Computed values

Zn7OsW8O32 [P2, No. 3] / r²SCAN+U / volume of the conventional unit cell (48 atoms) 526.6 Å³
Ta4AlC3 MAX phase / B3LYP / volume of the conventional unit cell (16 atoms) 207.2 Å³
WPt3In2 [P4/mmm, No. 123] / HSE06 hybrid DFT / volume of the conventional unit cell 99.93 Å³ / number of formula units Z 1
La6NbNi [P63/mmc] / r2SCAN meta-GGA / volume of the conventional unit cell (Z = 2) 488.5 Å³ / volume per atom 30.53 Å³
ordered Ga0.25Al0.75N [P3m1, No. 156] / PW91 / volume of the conventional unit cell (8 atoms) 87.96 Å³
W2MoReS8 [Pmm2, No. 25] / GFN1-xTB (tight binding) (remark: doubtful: it relaxed to a cell whose proportions differ from the given one's by over 8%) / volume of the conventional unit cell 207.0 Å³ / number of formula units Z 1
Lu16Cu15NiO48 [P-1, No. 2] / r²SCAN+U / volume of the conventional unit cell (80 atoms) 865.6 Å³ / volume per atom 10.82 Å³
CdO [P42/mnm, No. 136] / r2SCAN meta-GGA / volume of the conventional unit cell 137.6 Å³ / number of formula units Z 4
Y2ScZn6Al6 [Fmmm, No. 69] / PET-OMat-S (machine-learned potential) / volume of the conventional unit cell 1093 Å³ / number of atoms in the cell 60
C15 NpFe2 [Fd-3m, No. 227] / DFT (PBE) / volume of the conventional unit cell (Z = 8) 346.8 Å³
Cu2ZrF10 [P-6m2] / r2SCAN meta-GGA / volume of the conventional unit cell 524.5 Å³ / number of formula units Z 3
BaYCu2Ga2 [P-3m1, No. 164] / DFT (PBEsol) / volume of the conventional unit cell 133.0 Å³ / number of atoms in the cell 6
Sr2LaNbO6 [I4/m, No. 87] / MACE-MPA-0 (machine-learned potential) / volume of the conventional unit cell 312.6 Å³ / number of atoms in the cell 20
Nb4Ga3 [I4/mmm, No. 139] / r2SCAN meta-GGA / volume of the conventional unit cell 239.7 Å³ / number of formula units Z 2
TaNbAsSb [Pmm2] / HSE06 hybrid DFT / volume of the conventional unit cell 152.4 Å³ / number of formula units Z 2
CaZn2GeSi [I-4m2, No. 119] / HSE06 hybrid DFT / volume of the conventional unit cell 190.8 Å³ / number of formula units Z 2
LiNpCl6 [R-3, No. 148] / r²SCAN+rVV10 / volume of the conventional unit cell (hexagonal axes, Z = 3) 602.9 Å³
Sb2Te3 [R-3m, No. 166] / DFT-LDA / volume of the conventional unit cell (hexagonal axes) 463.8 Å³ / number of formula units Z 3
YAgTe2 [P-421m, No. 113] / DFT (PBEsol) / volume of the conventional unit cell (8 atoms) 225.3 Å³
Cs2PbBr6 [Fm-3m, No. 225] / TM / volume of the conventional unit cell (36 atoms) 1275 Å³
Ti4P5 [I4/m] / r2SCAN meta-GGA / volume of the conventional unit cell (18 atoms) 301.2 Å³ / volume per atom 16.73 Å³
Mg5N2S2 [P-3m1] / r²SCAN+rVV10 / volume of the conventional unit cell 125.7 Å³ / number of atoms in the cell 9
ZnFe2TcO6 [R-3, No. 148] / r2SCAN meta-GGA / volume of the conventional unit cell (hexagonal axes, 60 atoms) 627.6 Å³ / volume per atom 10.46 Å³
CsSnCl3 [I4/mcm, No. 140] / DFT-LDA / volume of the conventional unit cell (Z = 4) 628.5 Å³ / volume per atom 31.42 Å³